Simulation summary

When a H interstitial defect complexed with a N atom occupying an O lattice site (H_{i}–N_{O}) in bixbyite O3Y2 is calculated with HSE06, the metastable charge-state transition level (3+/2+) referenced to the VBM is 1.28 eV, the metastable charge-state transition level (3+/2+) under the CBM is 4.37 eV, the metastable charge-state transition level (2+/+) referenced to the VBM is 1.38 eV, the metastable charge-state transition level (2+/+) under the CBM is 4.28 eV, the metastable charge-state transition level (+/0) referenced to the VBM is 1.08 eV and the metastable charge-state transition level (+/0) under the CBM is 4.58 eV.
We ran r²SCAN on interstitial Li in alpha-quartz SiO2 (P3221) (remark: the host may rearrange around Li_i(-1)) and found that its metastable charge-state transition level (0/-) referenced to the VBM is 5.29 eV.
When a Te-site vacancy complexed with a Cl atom occupying a Te lattice site (VTe–ClTe) in sphalerite-type CdTe is calculated with r²SCAN (remark: the host may rearrange around Cl_Te–v_Te(+1)), the metastable charge-state transition level (2+/+) referenced to the VBM is 0.00 eV.
When a H interstitial defect complexed with an Y atom occupying a Hf lattice site (H_{i}–Y_{Hf}) in HfO4Zr (Pc) (an ordered alloy) is calculated with r²SCAN, the metastable charge-state transition level (0/-) referenced to the VBM is 4.52 eV and the metastable charge-state transition level (-/2-) referenced to the VBM is 1.87 eV.
We ran HSE06 on a S atom occupying an O lattice site complexed with a S atom occupying an O lattice site (SO–SO) in baddeleyite-type HfO2 (remark: a level of S_O–S_O may be missing) and found that its metastable charge-state transition level (5+/4+) referenced to the VBM is 0.72 eV, its metastable charge-state transition level (5+/4+) under the CBM is 4.97 eV, its metastable charge-state transition level (4+/3+) referenced to the VBM is 2.22 eV, its metastable charge-state transition level (4+/3+) under the CBM is 3.47 eV, its metastable charge-state transition level (3+/2+) referenced to the VBM is 0.81 eV and its metastable charge-state transition level (3+/2+) under the CBM is 4.87 eV.
When a Ge atom occupying a Ga lattice site complexed with a C atom occupying an O lattice site (GeGa–CO) in β-Ga2O3 (C2/m) is calculated with HSE06 (remark: C_O–Ge_Ga(+5) may not be converged; the host may rearrange around C_O–Ge_Ga(+5)), the metastable charge-state transition level (6+/5+) referenced to the VBM is 0.53 eV, the metastable charge-state transition level (6+/5+) under the CBM is 3.66 eV, the metastable charge-state transition level (5+/4+) referenced to the VBM is 2.06 eV and the metastable charge-state transition level (5+/4+) under the CBM is 2.13 eV.
When a Mg atom occupying an In lattice site complexed with a C atom occupying a P lattice site (MgIn–CP) in zincblende InP is calculated with r²SCAN (remark: the host may rearrange around C_P–Mg_In(+2)), the metastable charge-state transition level (2+/+) referenced to the VBM is -0.09 eV.
When a Si atom occupying a Ga lattice site complexed with a F atom occupying a N lattice site (SiGa–FN) in wurtzite GaN is calculated with HSE06, the metastable charge-state transition level (3+/2+) referenced to the VBM is 2.23 eV, the metastable charge-state transition level (3+/2+) under the CBM is 0.96 eV, the metastable charge-state transition level (2+/+) referenced to the VBM is 1.89 eV and the metastable charge-state transition level (2+/+) under the CBM is 1.31 eV.
We ran HSE06 on a N atom occupying an O lattice site complexed with an In atom occupying a Sn lattice site (NO–InSn) in cassiterite (O2Sn) and found that its metastable charge-state transition level (0/-) referenced to the VBM is 1.26 eV and its metastable charge-state transition level (0/-) under the CBM is 1.58 eV.
We ran r²SCAN on a F interstitial defect complexed with a C atom occupying a Si lattice site (F_{i}–C_{Si}) in zincblende GeSi (an ordered alloy) (remark: C_Si–F_i(+1) can rearrange into a lower defect; the host may rearrange around C_Si–F_i(0)) and found that its metastable charge-state transition level (+/0) referenced to the VBM is 0.49 eV.
We ran HSE06 on N on O's site next to a vacancy of Zn in wurtzite ZnO (P63mc) (remark: N_O–v_Zn can rearrange into a lower defect) and found that its metastable charge-state transition level (-/2-) referenced to the VBM is 1.43 eV and its metastable charge-state transition level (-/2-) under the CBM is 1.10 eV.
We ran PBE0 on a C atom occupying an O lattice site (CO) in hexagonal La2O3 (P-3m1) and found that its metastable charge-state transition level (+/0) referenced to the VBM is 3.35 eV.
We ran HSE06 on a S atom occupying a P lattice site complexed with a N atom occupying a P lattice site (SP–NP) in zincblende GaP and found that its metastable charge-state transition level (+/0) referenced to the VBM is 1.97 eV and its metastable charge-state transition level (+/0) under the CBM is 0.27 eV.
We ran HSE06 on a S atom occupying an O lattice site (SO) in bixbyite In2O3 and found that its metastable charge-state transition level (2+/+) referenced to the VBM is 2.07 eV, its metastable charge-state transition level (2+/+) under the CBM is 0.53 eV, its metastable charge-state transition level (+/0) referenced to the VBM is 1.00 eV and its metastable charge-state transition level (+/0) under the CBM is 1.60 eV.
When an Al-site vacancy complexed with a Si atom occupying an Al lattice site (VAl–SiAl) in alpha-Al2O3 (R-3c) is calculated with r²SCAN (remark: Si_Al–v_Al(-4) may not be converged; Si_Al–v_Al can rearrange into a lower defect), the metastable charge-state transition level (3-/4-) referenced to the VBM is 6.84 eV.
We ran HSE06 on a Ga atom occupying a Zr lattice site complexed with a Ca atom occupying a Zr lattice site (GaZr–CaZr) in monoclinic O2Zr (P2_1/c) (remark: a level of Ca_Zr–Ga_Zr may be missing) and found that its metastable charge-state transition level (2-/3-) referenced to the VBM is 1.60 eV and its metastable charge-state transition level (2-/3-) under the CBM is 3.60 eV.